DFT results

Ni2Pt3Co (space group P4/mmm, tetragonal)
functional: EAM (force field)
cell volume V (Z = 1): 76.20 Å³
volume per atom: 12.70 Å³

AlB2-type hafnium diboride
functional: RPBE
cell volume V (3 atoms): 30.39 Å³

Mg3ZnSeS2Te (space group C2)
functional: PET-OMat-S (machine-learned potential)
cell volume V (32 atoms): 822.4 Å³

SnSiO4 (space group P2_12_12, orthorhombic)
functional: rigid-ion Morse (force field)
cell volume V: 121.0 Å³
number of formula units Z: 2

Na2CrSb2S6 (space group C2/m)
functional: r2SCAN
cell volume V (22 atoms): 493.5 Å³

Ni3Ru4Mo (space group Pmm2, orthorhombic)
functional: AM05
cell volume V (Z = 1): 99.59 Å³

Zr8N7 (space group C2/m, monoclinic)
functional: PBEsol
cell volume V (30 atoms): 378.0 Å³

In5N3As2 (space group C2)
functional: r2SCAN+D3(BJ)-ATM+SOC
cell volume V: 392.4 Å³
number of formula units Z: 2
volume per atom: 19.62 Å³